In6BAs7 (space group R3m) / PBEsol+D3 / unit-cell volume (hexagonal axes, Z = 3) 1100 Å³
Y₄Al (space group I4/m) / r2SCAN / unit-cell volume 299.3 Å³ / number of formula units Z 2
Ti₃Zn₂In (space group P4/mmm) / r²SCAN-L / cell volume V (6 atoms) 99.20 Å³
MgAl (space group Imma) / PBEsol / unit-cell volume (16 atoms) 303.7 Å³ / volume per atom 18.98 Å³